Simulation summary

tetragonal Ag$_{2}$CdGeS$_{4}$ in I$\bar{4}$2m by PBEsol+D3(BJ) -> volume of the conventional unit cell 351.9 Å³, number of formula units Z 2
monoclinic Ru$_{3}$Ni$_{2}$Al$_{5}$ in P2/m by AM05 -> volume of the conventional unit cell 126.2 Å³, number of atoms in the cell 10
tetragonal RuIr in P4/mmm by DFT (PBE) -> volume of the conventional unit cell (2 atoms) 28.23 Å³
monoclinic La$_{3}$GeSe$_{2}$ in C2/m by BEEF-vdW -> volume of the conventional unit cell (12 atoms) 358.0 Å³, volume per atom 29.83 Å³
orthorhombic Nb$_{2}$Pd in Fmmm by r2SCAN meta-GGA -> volume of the conventional unit cell 201.2 Å³, number of formula units Z 4
monoclinic Li$_{2}$Mg(CO$_{3}$)$_{2}$ in C2 by PBE0 -> volume of the conventional unit cell (Z = 2) 238.5 Å³
Mg2CdS2Se in Cmc21 by MS-PBEl -> volume of the conventional unit cell (Z = 4) 604.3 Å³
monoclinic Ti$_{4}$NbMo$_{3}$Fe$_{4}$ in P2/m by DFT (PBEsol) -> volume of the conventional unit cell (Z = 1) 171.3 Å³, volume per atom 14.28 Å³
monoclinic VNi in P2$_{1}$/m by MEAM (force field) -> volume of the conventional unit cell (4 atoms) 49.79 Å³
monoclinic Y$_{2}$Hf$_{2}$N$_{3}$ in C2/m by SevenNet-0 (machine-learned potential) -> volume of the conventional unit cell (Z = 2) 214.6 Å³
orthorhombic Ta$_{5}$VCo$_{10}$ in Immm by r2SCAN meta-GGA (remark: doubtful: it relaxed to a cell whose proportions differ from the given one's by over 8%) -> volume of the conventional unit cell 415.6 Å³, number of formula units Z 2
Cu4OF6 in P42/nmc by r2SCAN+U -> volume of the conventional unit cell (22 atoms) 233.2 Å³
rhombohedral barium hexafluoronickelate(IV) (BaNiF$_{6}$) in R$\bar{3}$m by DFT-LDA -> volume of the conventional unit cell (hexagonal axes, 24 atoms) 299.2 Å³, volume per atom 12.47 Å³
Na2Th3Ge3 in P63/mcm by r2SCAN+rVV10 -> volume of the conventional unit cell 415.8 Å³, number of formula units Z 2
cubic PtAg in Fd$\bar{3}$m by PET-MAD-S 1.6 (machine-learned potential) -> volume of the conventional unit cell 514.1 Å³, number of atoms in the cell 32, volume per atom 16.07 Å³
IrPtGe2 in Pmn21 by SevenNet-0 (machine-learned potential) -> volume of the conventional unit cell 130.7 Å³, number of formula units Z 2
rhombohedral GeSb$_{2}$S$_{4}$ in R3m by DFT-LDA -> volume of the conventional unit cell (hexagonal axes) 455.6 Å³, number of formula units Z 3, volume per atom 21.70 Å³
cubic Cu$_{3}$NiTe$_{4}$ in P$\bar{4}$3m by DFT-LDA -> volume of the conventional unit cell 172.4 Å³, number of formula units Z 1
monoclinic Ti$_{7}$Ta$_{5}$C$_{9}$ in Cm by r2SCAN meta-GGA -> volume of the conventional unit cell 491.0 Å³, number of atoms in the cell 42, volume per atom 11.69 Å³
cubic LiZrIrSn in F$\bar{4}$3m by DFT (PBEsol) -> volume of the conventional unit cell 264.0 Å³, number of formula units Z 4, volume per atom 16.50 Å³
rhombohedral In$_{2}$Al$_{5}$P$_{7}$ in R3m by r2SCAN+D4 -> volume of the conventional unit cell (hexagonal axes, Z = 3) 913.3 Å³
monoclinic V$_{2}$O$_{3}$(OH) in Pm by r2SCAN+U -> volume of the conventional unit cell (Z = 1) 63.63 Å³
tetragonal Ca$_{2}$LaAlN in P4/mmm by HISS -> volume of the conventional unit cell (Z = 1) 123.3 Å³, volume per atom 24.66 Å³
monoclinic Cd$_{2}$Zn$_{2}$Se$_{3}$Te in Pm by PET-OMAD-S (machine-learned potential) -> volume of the conventional unit cell 212.7 Å³, number of formula units Z 1, volume per atom 26.59 Å³